r2SCAN+rVV10 gives Sb2SiSe7 (P31m) a conventional cell volume of 270.9 Å³ and a number of atoms in the cell of 10. r2SCAN+D3(BJ) gives InRhF6 (C2/m) a cell volume (Z = 2) of 210.1 Å³. GFN1-xTB (tight binding) predicts that MoRh8 (I4/mmm) has a conventional cell volume of 266.8 Å³ and a number of formula units Z of 2. r2SCAN+rVV10 predicts that Sc2GeSe5 (P21/c) has a unit cell volume (Z = 4) of 807.0 Å³. GGA-PBEsol gives Hf3SnS8 (R-3m) a unit cell volume (hexagonal axes) of 809.0 Å³ and a number of formula units Z of 3. GGA-PBEsol gives AuCu3-type YIn3 a cell volume V of 94.41 Å³, a number of formula units Z of 1 and a volume per atom of 23.60 Å³. r²SCAN predicts that Ba3ZrO5 (Pmm2) has a unit-cell volume of 163.7 Å³, a number of formula units Z of 1 and a volume per atom of 18.19 Å³. r²SCAN predicts that CdSc2Se4 (Fd-3m) has a unit cell volume (Z = 8) of 1434 Å³. MACE-MPA-0 (machine-learned potential) predicts that HfSnO4 (P21/c) has a cell volume V of 151.9 Å³, a number of formula units Z of 2 and a volume per atom of 12.66 Å³. r²SCAN predicts that CsRbCaH4 (Cmcm) has a unit cell volume (Z = 4) of 625.1 Å³. r²SCAN gives Li15(NH)7(NH2) (Pc) a conventional cell volume of 505.6 Å³ and a number of atoms in the cell of 64. r2SCAN+rVV10 gives CaHf(NH2)6 (P-1) a unit cell volume of 204.2 Å³, a number of formula units Z of 1 and a volume per atom of 10.21 Å³.